Simulation summary

crystal & space group & functional & result \\
\hline
FeRuRhGe & F-43m & DFT-PBEsol & unit-cell volume 209.6 Å³; number of atoms in the cell 16; volume per atom 13.10 Å³ \\
MgGa$_2$Si$_2$ & #139 & DFT-r2SCAN & unit-cell volume (Z = 2) 185.5 Å³ \\
Mg3BN3 & P63/m & DFT-HSE06 & unit-cell volume 140.3 Å³; number of atoms in the cell 14; volume per atom 10.02 Å³ \\
Sc$_2$Zr$_3$N$_4$ & #164 & DFT-r2SCAN & unit-cell volume (9 atoms) 118.3 Å³ \\
AcSi & #63 & r2SCAN+rVV10 & unit-cell volume (16 atoms) 455.2 Å³ \\
Rh2Al5 & P63/mmc & DFT-r2SCAN & unit-cell volume (Z = 4) 423.4 Å³; volume per atom 15.12 Å³ \\
NbMoCSi & #25 & SevenNet-0 (machine-learned potential) & unit-cell volume 107.4 Å³; number of atoms in the cell 8 \\
In3P2As & Cc & DFT-PBEsol & unit-cell volume (Z = 4) 629.6 Å³ \\
Ta$_2$FeCoCu$_4$ & #65 & EAM (force field) & unit-cell volume (16 atoms) 201.4 Å³; volume per atom 12.59 Å³ \\
ScZrVFe$_3$ & #186 & DFT-r2SCAN & unit-cell volume 182.9 Å³; number of atoms in the cell 12 \\
B2 ZnEr & Pm-3m & DFT-PBE & unit-cell volume 45.99 Å³; number of atoms in the cell 2 \\
Cd$_2$Pd & #139 & rev-vdW-DF2 & unit-cell volume (6 atoms) 110.8 Å³; volume per atom 18.46 Å³ \\
fluorite-type CoSi2 & Fm-3m & DFT-PBEsol & unit-cell volume 149.8 Å³; number of atoms in the cell 12 \\
K$_4$AuI$_2$Cl & #65 & PET-OMAD-S (machine-learned potential) & unit-cell volume (16 atoms) 618.6 Å³; volume per atom 38.66 Å³ \\
NbMoSi4 & P6422 & DFT-r2SCAN & unit-cell volume (18 atoms) 250.4 Å³; volume per atom 13.91 Å³ \\
Rb2Mn3GeAs4 & C222 & DFT-PBE & unit-cell volume (Z = 2) 496.0 Å³ \\
KTmSe$_2$ & #166 & r2SCAN+rVV10 & unit-cell volume (hexagonal axes, 12 atoms) 331.3 Å³ \\
Y$_2$MnCrO$_6$ & #14 & DFT-r2SCAN & unit-cell volume 221.4 Å³; number of formula units Z 2 \\
CaY$_3$O$_2$N$_2$ & #123 & DFT-r2SCAN & unit-cell volume (8 atoms) 113.4 Å³; volume per atom 14.18 Å³ \\
LaCuGa & C2/m & DFT-r2SCAN & unit-cell volume 258.5 Å³; number of atoms in the cell 12; volume per atom 21.54 Å³ \\
Sr$_2$Au$_3$Pb & #166 & PET-OMat-S (machine-learned potential) & unit-cell volume (hexagonal axes, 18 atoms) 466.6 Å³ \\
Ta3Fe & Fm-3m & DFT-PBE & unit-cell volume 258.8 Å³; number of atoms in the cell 16; volume per atom 16.17 Å³ \\
PrMnB$_4$ & #55 & DFT-r2SCAN & unit-cell volume 256.8 Å³; number of formula units Z 4 \\
Co$_2$NiSi$_6$ & #164 & SevenNet-l3i5 (machine-learned potential) & unit-cell volume (Z = 1) 116.3 Å³; volume per atom 12.93 Å³ \\